When F_{S} in MgZnSeS [R3m, No. 160] is calculated with r2SCAN with HSE06 band edges (remark: further charges may be stable), the zero-phonon energy for hole capture at a centre of charge -1 is 2.41 eV, the reorganisation energy λ for hole capture by a centre of charge -1 is 0.98 eV, the mean phonon energy of the q → q + 1 hole-capture transition with q = -1 is 27 meV, the lower bound to the Huang-Rhys S factor for hole capture at a centre in charge state -1 is 36.8, the classical NMP hole-capture barrier (initial charge state -1) is 0.53 eV and the luminescence band maximum for radiative capture of a hole by the defect with charge -1 is 1.43 eV.
When V_{O} in Dy2OS2 [Pnma, No. 62] is calculated with r2SCAN with HSE06 band edges (remark: further charges may be stable), the zero-phonon energy for hole capture at a centre of charge +1 is 2.00 eV, the reorganisation energy λ for hole capture by a centre of charge +1 is 0.73 eV, the mean phonon energy of the q → q + 1 hole-capture transition with q = +1 is 29 meV, the lower bound to the Huang-Rhys S factor for hole capture at a centre in charge state +1 is 24.8, the classical NMP hole-capture barrier (initial charge state +1) is 0.56 eV and the luminescence band maximum for radiative capture of a hole by the defect with charge +1 is 1.28 eV.
When K_{Ba} in BaDy2PdO5 [P4/mbm, No. 127] is calculated with r2SCAN with HSE06 band edges (remark: further charges may be stable), the zero-phonon line for electron capture in charge state 0 is 3.26 eV, the relaxation energy for electron capture in charge state 0 is 0.67 eV, the average phonon energy for electron capture in charge state 0 is 65 meV, the S (Huang–Rhys, lower bound) for e⁻ capture at q = 0 is 10.4, the classical ΔEb for nonradiative electron capture at charge 0 is 2.48 eV and the peak photon energy emitted if electron capture by the 0 charge state is radiative is 2.59 eV.
When O_{i} in LaSbO4 [P2_1/c, No. 14] is calculated with r2SCAN with HSE06 band edges, the zero-phonon energy for hole capture at a centre of charge -2 is 2.52 eV.
When N on O's site in breyite (CaSiO3) [P-1] (site 2i at 0.45 0.69 0.86) is calculated with r2SCAN with HSE06 band edges, the zero-phonon line for electron capture in charge state 0 is 4.07 eV, the relaxation energy for electron capture in charge state 0 is 1.39 eV, the average phonon energy for electron capture in charge state 0 is 83 meV, the S (Huang–Rhys, lower bound) for e⁻ capture at q = 0 is 16.7, the classical ΔEb for nonradiative electron capture at charge 0 is 1.29 eV and the peak photon energy emitted if electron capture by the 0 charge state is radiative is 2.68 eV.
We ran r2SCAN with HSE06 band edges on N on O's site in Ca4Si2O7F2 [P21/c] (site 4e at 0.44 0.23 0.62) (remark: further charges may be stable) and found that its zero-phonon line for electron capture in charge state 0 is 3.88 eV, its relaxation energy for electron capture in charge state 0 is 1.40 eV, its average phonon energy for electron capture in charge state 0 is 77 meV, its S (Huang–Rhys, lower bound) for e⁻ capture at q = 0 is 18.2 and its peak photon energy emitted if electron capture by the 0 charge state is radiative is 2.48 eV.
We ran r2SCAN+rVV10 with HSE06 band edges on F_{O} in laurionite-type Ba(OH)I and found that its zero-phonon energy for hole capture at a centre of charge -1 is 2.69 eV, its reorganisation energy λ for hole capture by a centre of charge -1 is 1.07 eV, its mean phonon energy of the q → q + 1 hole-capture transition with q = -1 is 23 meV, its lower bound to the Huang-Rhys S factor for hole capture at a centre in charge state -1 is 46.4, its classical NMP hole-capture barrier (initial charge state -1) is 0.61 eV and its luminescence band maximum for radiative capture of a hole by the defect with charge -1 is 1.61 eV.
We ran r2SCAN with HSE06 band edges on Ge on B's site in Y(BH4)3 [Fm-3c] and found that its zero-phonon energy for hole capture at a centre of charge 0 is 4.69 eV, its reorganisation energy λ for hole capture by a centre of charge 0 is 1.95 eV, its mean phonon energy of the q → q + 1 hole-capture transition with q = 0 is 104 meV, its classical NMP hole-capture barrier (initial charge state 0) is 0.97 eV, its luminescence band maximum for radiative capture of a hole by the defect with charge 0 is 2.75 eV and its 300 K emission peak width (FWHM) for capture of a VBM hole by the 0 charge state is 1.08 eV.
We ran r2SCAN with HSE06 band edges on Sm_{Cd} in MgCdSi2As4 [I-4, No. 82] and found that its zero-phonon energy for hole capture at a centre of charge 0 is 1.65 eV, its reorganisation energy λ for hole capture by a centre of charge 0 is 0.29 eV, its mean phonon energy of the q → q + 1 hole-capture transition with q = 0 is 15 meV, its classical NMP hole-capture barrier (initial charge state 0) is 1.58 eV, its luminescence band maximum for radiative capture of a hole by the defect with charge 0 is 1.36 eV and its 300 K emission peak width (FWHM) for capture of a VBM hole by the 0 charge state is 0.29 eV.
We ran r2SCAN+rVV10 with HSE06 band edges on Mo_{In} in zinc blende InP and found that its zero-phonon energy for hole capture at a centre of charge 0 is 1.03 eV, its reorganisation energy λ for hole capture by a centre of charge 0 is 0.10 eV, its luminescence band maximum for radiative capture of a hole by the defect with charge 0 is 0.93 eV and its 300 K emission peak width (FWHM) for capture of a VBM hole by the 0 charge state is 0.17 eV.
When V_{N} in Y4N2S3 [Pnnm, No. 58] is calculated with r2SCAN with HSE06 band edges (remark: further charges may be stable), the zero-phonon energy for hole capture at a centre of charge +2 is 1.25 eV, the reorganisation energy λ for hole capture by a centre of charge +2 is 0.70 eV, the mean phonon energy of the q → q + 1 hole-capture transition with q = +2 is 33 meV, the lower bound to the Huang-Rhys S factor for hole capture at a centre in charge state +2 is 21.2, the classical NMP hole-capture barrier (initial charge state +2) is 0.11 eV and the luminescence band maximum for radiative capture of a hole by the defect with charge +2 is 0.55 eV.
We ran hybrid DFT (HSE06) on Al_{Si} in orthorhombic Ba2SiO4 [Pnma, No. 62] and found that its zero-phonon line for electron capture in charge state 0 is 5.42 eV, its relaxation energy for electron capture in charge state 0 is 1.29 eV, its average phonon energy for electron capture in charge state 0 is 50 meV, its S (Huang–Rhys, lower bound) for e⁻ capture at q = 0 is 25.9, its classical ΔEb for nonradiative electron capture at charge 0 is 3.31 eV and its peak photon energy emitted if electron capture by the 0 charge state is radiative is 4.13 eV.
We ran r2SCAN with HSE06 band edges on C_{O} in AgSnO(PO4) [C2/c, No. 15] (Wyckoff position 8f (0.18, 0.42, 0.9)) and found that its zero-phonon energy for hole capture at a centre of charge -1 is 2.02 eV, its reorganisation energy λ for hole capture by a centre of charge -1 is 0.68 eV, its mean phonon energy of the q → q + 1 hole-capture transition with q = -1 is 57 meV, its lower bound to the Huang-Rhys S factor for hole capture at a centre in charge state -1 is 12.0, its classical NMP hole-capture barrier (initial charge state -1) is 0.65 eV and its luminescence band maximum for radiative capture of a hole by the defect with charge -1 is 1.34 eV.
We ran r2SCAN+rVV10 with HSE06 band edges on S_{F} in C22H8F8 [P-1, No. 2] (atomic position 2i: 0.49, 0.99, 0.35) (remark: further charges may be stable) and found that its zero-phonon energy for hole capture at a centre of charge -1 is 1.74 eV, its reorganisation energy λ for hole capture by a centre of charge -1 is 0.15 eV, its mean phonon energy of the q → q + 1 hole-capture transition with q = -1 is 107 meV, its luminescence band maximum for radiative capture of a hole by the defect with charge -1 is 1.59 eV and its 300 K emission peak width (FWHM) for capture of a VBM hole by the -1 charge state is 0.30 eV.
We ran r2SCAN with HSE06 band edges on As_{Al} in B3 AlAs and found that its zero-phonon energy for hole capture at a centre of charge 0 is 1.08 eV, its reorganisation energy λ for hole capture by a centre of charge 0 is 0.19 eV, its mean phonon energy of the q → q + 1 hole-capture transition with q = 0 is 36 meV, its lower bound to the Huang-Rhys S factor for hole capture at a centre in charge state 0 is 5.4, its classical NMP hole-capture barrier (initial charge state 0) is 1.02 eV and its luminescence band maximum for radiative capture of a hole by the defect with charge 0 is 0.89 eV.
We ran r2SCAN+rVV10 with HSE06 band edges on V_{Cl} in C21H14BrClN2 [P-1, No. 2] (remark: further charges may be stable) and found that its zero-phonon energy for hole capture at a centre of charge -1 is 3.38 eV, its reorganisation energy λ for hole capture by a centre of charge -1 is 0.57 eV, its mean phonon energy of the q → q + 1 hole-capture transition with q = -1 is 107 meV, its classical NMP hole-capture barrier (initial charge state -1) is 3.51 eV, its luminescence band maximum for radiative capture of a hole by the defect with charge -1 is 2.82 eV and its 300 K emission peak width (FWHM) for capture of a VBM hole by the -1 charge state is 0.59 eV.
When Sm on Ba's site in Ba2TiO4 [P21/c] (site 4e at 0.03 -0.0 0.3) is calculated with r2SCAN with HSE06 band edges, the zero-phonon energy for hole capture at a centre of charge 0 is 4.57 eV, the reorganisation energy λ for hole capture by a centre of charge 0 is 1.32 eV, the mean phonon energy of the q → q + 1 hole-capture transition with q = 0 is 58 meV, the lower bound to the Huang-Rhys S factor for hole capture at a centre in charge state 0 is 22.9, the classical NMP hole-capture barrier (initial charge state 0) is 2.01 eV and the luminescence band maximum for radiative capture of a hole by the defect with charge 0 is 3.26 eV.
We ran r2SCAN with HSE06 band edges on V_{O} in Tb3ONSe2 [C2/m, No. 12] (remark: further charges may be stable) and found that its zero-phonon energy for hole capture at a centre of charge +1 is 1.66 eV, its reorganisation energy λ for hole capture by a centre of charge +1 is 0.71 eV, its mean phonon energy of the q → q + 1 hole-capture transition with q = +1 is 34 meV, its lower bound to the Huang-Rhys S factor for hole capture at a centre in charge state +1 is 20.9, its classical NMP hole-capture barrier (initial charge state +1) is 0.32 eV and its luminescence band maximum for radiative capture of a hole by the defect with charge +1 is 0.96 eV.
When Se_{Zn} in Zn2SeS [P-4m2, No. 115] is calculated with r2SCAN with HSE06 band edges, the zero-phonon energy for hole capture at a centre of charge -1 is 2.01 eV, the reorganisation energy λ for hole capture by a centre of charge -1 is 1.12 eV, the mean phonon energy of the q → q + 1 hole-capture transition with q = -1 is 12 meV, the lower bound to the Huang-Rhys S factor for hole capture at a centre in charge state -1 is 92.8, the classical NMP hole-capture barrier (initial charge state -1) is 0.17 eV and the luminescence band maximum for radiative capture of a hole by the defect with charge -1 is 0.88 eV.
When interstitial Mg in columbite-type MgV2O6 [Pbcn] is calculated with r2SCAN with HSE06 band edges (remark: further charges may be stable), the zero-phonon energy for hole capture at a centre of charge +1 is 2.45 eV, the reorganisation energy λ for hole capture by a centre of charge +1 is 0.40 eV, the mean phonon energy of the q → q + 1 hole-capture transition with q = +1 is 83 meV, the lower bound to the Huang-Rhys S factor for hole capture at a centre in charge state +1 is 4.8, the classical NMP hole-capture barrier (initial charge state +1) is 2.63 eV and the luminescence band maximum for radiative capture of a hole by the defect with charge +1 is 2.05 eV.
We ran r2SCAN with HSE06 band edges on Cl on O's site in Sr5V3O12F [P63/m] (site 12i at 0.09 0.34 0.57) (remark: further charges may be stable) and found that its zero-phonon energy for hole capture at a centre of charge 0 is 3.65 eV, its reorganisation energy λ for hole capture by a centre of charge 0 is 1.14 eV, its mean phonon energy of the q → q + 1 hole-capture transition with q = 0 is 70 meV, its lower bound to the Huang-Rhys S factor for hole capture at a centre in charge state 0 is 16.4, its classical NMP hole-capture barrier (initial charge state 0) is 1.37 eV and its luminescence band maximum for radiative capture of a hole by the defect with charge 0 is 2.51 eV.
When interstitial Se in In2TeSe4 [I4/m] is calculated with r2SCAN+rVV10 with HSE06 band edges, the zero-phonon line for electron capture in charge state +1 is 1.47 eV, the relaxation energy for electron capture in charge state +1 is 0.39 eV, the peak photon energy emitted if electron capture by the +1 charge state is radiative is 1.08 eV and the emission FWHM at room temperature for electron capture in charge state +1 is 0.34 eV.
We ran r2SCAN+rVV10 with HSE06 band edges on Te_{i} in zinc blende CdTe [F-43m, No. 216] and found that its zero-phonon line for electron capture in charge state +1 is 1.21 eV, its relaxation energy for electron capture in charge state +1 is 0.17 eV, its average phonon energy for electron capture in charge state +1 is 15 meV, its S (Huang–Rhys, lower bound) for e⁻ capture at q = +1 is 11.5, its classical ΔEb for nonradiative electron capture at charge +1 is 1.64 eV and its peak photon energy emitted if electron capture by the +1 charge state is radiative is 1.05 eV.
When V on Sc's site in ScTaO4 [Pnc2] is calculated with r2SCAN with HSE06 band edges (remark: further charges may be stable), the zero-phonon energy for hole capture at a centre of charge 0 is 2.88 eV, the reorganisation energy λ for hole capture by a centre of charge 0 is 0.85 eV, the mean phonon energy of the q → q + 1 hole-capture transition with q = 0 is 76 meV, the lower bound to the Huang-Rhys S factor for hole capture at a centre in charge state 0 is 11.3, the classical NMP hole-capture barrier (initial charge state 0) is 1.21 eV and the luminescence band maximum for radiative capture of a hole by the defect with charge 0 is 2.03 eV.